DFT results

We ran PBEsol+DMFT on the LaFeSi<sub>2</sub> (001) surface (No. 63) (4.0 Å film) and found that its Sommerfeld parameter γ is 39.568 mJ/(mol K²).
When Ta<sub>2</sub>VSiC<sub>4</sub> (No. 156) is calculated with PBEsol+DMFT, the Sommerfeld parameter γ is 5.464 mJ/(mol K²).
When AcVGe<sub>3</sub> (No. 194) is calculated with r2SCAN, the E_above_hull is 0.0 meV/atom, the crystal binding energy relative to isolated atoms is 4.54 eV/atom, the DOS at the Fermi level is 0.10 per eV per atom, the unrenormalised electronic heat capacity coefficient is 1.15 mJ/(mol K²), the theoretical density is 7.88 g/cm3 and the E<sub>form</sub> (SOC) is -0.576 eV/atom.
We ran r2SCAN on MnRh<sub>4</sub>Al<sub>3</sub> (No. 139) and found that its E_above_hull is 0.0 meV/atom, its crystal binding energy relative to isolated atoms is 5.50 eV/atom, its DOS at the Fermi level is 0.15 per eV per atom, its unrenormalised electronic heat capacity coefficient is 2.88 mJ/(mol K²) and its theoretical density is 8.48 g/cm3.
When RbNa<sub>2</sub>BO<sub>3</sub> (No. 59) is calculated with r2SCAN, the S<sub>vib</sub>(50 K) is 14.7 J/(mol K), the S<sub>vib</sub>(100 K) is 49.7 J/(mol K), the S<sub>vib</sub>(200 K) is 114.1 J/(mol K), the S<sub>vib</sub>(298 K) is 163.1 J/(mol K), the S<sub>vib</sub>(600 K) is 264.6 J/(mol K) and the S<sub>vib</sub>(1000 K) is 347.9 J/(mol K).
When Ag<sub>6</sub>Al<sub>5</sub> (No. 8) is calculated with r2SCAN, the E_above_hull is 36 meV/atom, the crystal binding energy relative to isolated atoms is 3.21 eV/atom, the DOS at the Fermi level is 0.32 per eV per atom, the unrenormalised electronic heat capacity coefficient is 8.2 mJ/(mol K²) and the theoretical density is 7.16 g/cm3.
We ran r2SCAN+rVV10 on ordered Hg<sub>0.5</sub>Zn<sub>0.5</sub>Te (No. 31) and found that its S<sub>vib</sub>(50 K) is 22.6 J/(mol K), its S<sub>vib</sub>(100 K) is 45.8 J/(mol K), its S<sub>vib</sub>(200 K) is 76.4 J/(mol K), its S<sub>vib</sub>(298 K) is 95.6 J/(mol K), its S<sub>vib</sub>(600 K) is 130.0 J/(mol K) and its S<sub>vib</sub>(1000 K) is 155.4 J/(mol K).
We ran r2SCAN+rVV10, harmonic on Y<sub>2</sub>SnSe (No. 141) and found that its maximum phonon wavenumber at the r2SCAN level is 197 cm⁻¹, its r2SCAN vibrational entropy at 298 K is 152.0 J/(mol K), its phonon ω<sub>min</sub> (r2SCAN, negative if imaginary, else 0) is 0 cm⁻¹, its r2SCAN rms vibrational amplitude of Sn per Cartesian direction at 0 K is 0.0361 Å, its average vibrational frequency of Sn (r2SCAN) is 129 cm⁻¹ and its Sn-sublattice mean force constant at the r2SCAN level is 132 N/m.
We ran r2SCAN on Y4Ga5Ge2 (P2/m) and found that its E_above_hull is 91 meV/atom, its crystal binding energy relative to isolated atoms is 4.21 eV/atom, its DOS at the Fermi level is 0.45 per eV per atom, its unrenormalised electronic heat capacity coefficient is 11.7 mJ/(mol K²) and its theoretical density is 5.97 g/cm3.
When Sr<sub>2</sub>AgTe<sub>3</sub> (No. 63) is calculated with r2SCAN+rVV10, the E_above_hull is 121 meV/atom, the crystal binding energy relative to isolated atoms is 3.69 eV/atom, the DOS at the Fermi level is 0.63 per eV per atom, the unrenormalised electronic heat capacity coefficient is 8.94 mJ/(mol K²), the theoretical density is 5.60 g/cm3 and the E<sub>form</sub> (SOC) is -1.264 eV/atom.
We ran r2SCAN on NaErO<sub>2</sub> (No. 15) and found that its C<sub>V</sub>,m at 50 K is 13.6 J/(mol K), its C<sub>V</sub>,m at 100 K is 38.0 J/(mol K), its C<sub>V</sub>,m at 200 K is 70.0 J/(mol K), its C<sub>V</sub>,m at 298 K is 83.6 J/(mol K), its C<sub>V</sub>,m at 600 K is 95.2 J/(mol K) and its C<sub>V</sub>,m at 1000 K is 98.0 J/(mol K).
When WNi<sub>3</sub>In<sub>2</sub> (No. 123) is calculated with PBEsol+DMFT, the Sommerfeld parameter γ is 11.640 mJ/(mol K²).